First-principles data

- Cs3RbTe2 (space group P-4m2): r2SCAN meta-GGA unit cell volume 349.6 Å³, number of formula units Z 1
- L12 FePd3 (space group #221): DFT-LDA unit cell volume 54.45 Å³, number of atoms in the cell 4, volume per atom 13.61 Å³
- Mn23Ta6 (space group #225): r2SCAN meta-GGA unit cell volume (116 atoms) 1627 Å³
- Cl2NbSe2Ta (space group #31): optB86b-vdW unit cell volume (12 atoms) 249.8 Å³, volume per atom 20.82 Å³
- CdHf4Mg3Pt6 (space group #6): PET-MAD-S 1.6 (machine-learned potential) unit cell volume 262.1 Å³, number of atoms in the cell 14, volume per atom 18.72 Å³
- Cl2Mg2O5Ti2 (space group #139): r²SCAN+rVV10 unit cell volume 319.4 Å³, number of atoms in the cell 22
- HfN4Nb3 (space group #12): r2SCAN meta-GGA unit cell volume (16 atoms) 178.1 Å³
- La5PdSe4 (space group #87): r2SCAN meta-GGA unit cell volume 571.6 Å³, number of formula units Z 2
- Ga4S3Se (space group #12): rVV10 unit cell volume 746.6 Å³, number of formula units Z 4
- OSc2 (space group #15): GGA-PBEsol unit cell volume (Z = 8) 362.4 Å³, volume per atom 15.10 Å³
- C4Si3Ti (space group #156): r2SCAN meta-GGA unit cell volume 88.01 Å³, number of atoms in the cell 8
- AsIn2P (space group #25): GGA-PBEsol unit cell volume 321.3 Å³, number of formula units Z 3
- As2Ca3 (space group #167): r²SCAN+rVV10 unit cell volume (hexagonal axes) 921.9 Å³, number of atoms in the cell 30
- CaLa (space group #123): GGA-PBE unit cell volume (2 atoms) 78.69 Å³
- SSe3SnTl4 (space group #9): r²SCAN+rVV10 unit cell volume 1076 Å³, number of atoms in the cell 36, volume per atom 29.90 Å³
- Ti2V3Fe (space group R-3m): GGA-PBEsol unit cell volume (hexagonal axes) 246.6 Å³, number of formula units Z 3, volume per atom 13.70 Å³
- In3Al3P3Sb2As (space group Pmm2): PET-OMat-S (machine-learned potential) unit cell volume (Z = 1) 320.4 Å³, volume per atom 26.70 Å³
- FLaSe2Sr (space group #129): r²SCAN+rVV10 unit cell volume 262.6 Å³, number of atoms in the cell 10, volume per atom 26.26 Å³
- BiPd6Y12 (space group #204): r2SCAN meta-GGA unit cell volume 1006 Å³, number of atoms in the cell 38, volume per atom 26.47 Å³
- B12Ga3IK3S12Sm (space group #182): B3LYP unit cell volume 1405 Å³, number of formula units Z 2, volume per atom 21.96 Å³
- N2OTi6 (space group #162): GGA-PBEsol unit cell volume (9 atoms) 108.1 Å³
- K2Se4SnZn (space group #121): SevenNet-0 (machine-learned potential) unit cell volume (Z = 2) 461.9 Å³, volume per atom 28.87 Å³
- CuPt (space group P4/mmm): GGA-PBE unit cell volume (Z = 1) 27.66 Å³, volume per atom 13.83 Å³
- Ga2O6Sr3 (space group #139): r2SCAN meta-GGA unit cell volume (22 atoms) 299.0 Å³, volume per atom 13.59 Å³
- Mn3S4Se2 (space group #61): HSE06 hybrid DFT unit cell volume 725.0 Å³, number of atoms in the cell 36
- GaSiZr (space group #187): DFT-LDA unit cell volume (3 atoms) 49.21 Å³
- tetragonal C2Ca: PET-MAD-S 1.6 (machine-learned potential) unit cell volume 97.33 Å³, number of atoms in the cell 6
- Nb2S11Tl4 (space group #2): r²SCAN-L unit cell volume 914.9 Å³, number of atoms in the cell 34, volume per atom 26.91 Å³
- Al3Co8Si5 (space group #1): GGA-PBEsol unit cell volume (Z = 1) 175.8 Å³, volume per atom 10.99 Å³
- CoPtGe2Si2 (space group R-3m): rev-vdW-DF2 unit cell volume (hexagonal axes, Z = 3) 279.5 Å³
- rock-salt ZnO (space group Fm-3m): PET-OMat-S (machine-learned potential) unit cell volume 81.77 Å³, number of formula units Z 4
- N4Ru3W (space group #35): r2SCAN meta-GGA unit cell volume (16 atoms) 183.8 Å³